| Crystal | Space group | Functional | Main component Vzz of the EFG tensor at Ba [×10²¹ V/m²] | Asymmetry parameter of the electric field gradient at Ba | Absolute value of the nuclear quadrupole coupling constant of barium [MHz] | Highest Ba NQR frequency [MHz] | Main component Vzz of the EFG tensor at Ni [×10²¹ V/m²] | Asymmetry parameter of the electric field gradient at Ni |
|---|---|---|---|---|---|---|---|---|
| BaNiSn3 | No. 31 | r2SCAN meta-GGA | -6.05 | 0.71 | 34.5 | 18.7 | -2.88 | 0.45 |